Computed values

Calculations on rhombohedral intermetallic Sc$_3$MgRu$_4$ (R-3m) with DFT-r2SCAN yield an energy above hull of 88 meV/atom, a cohesive energy of 5.24 eV/atom, a states at Fermi level of 0.86 per eV per atom, an unenhanced Sommerfeld coefficient of 16.16 mJ/(mol K²) and a density of 7.33 g/cm³. With DFT-r2SCAN, we obtain for monoclinic SrMg$_3$Ge$_2$ (strontium magnesium germanide) (C2/m) an energy above hull of 51 meV/atom, a cohesive energy of 2.89 eV/atom, a states at Fermi level of 0.29 per eV per atom, an unenhanced Sommerfeld coefficient of 4.14 mJ/(mol K²) and a density of 3.64 g/cm³.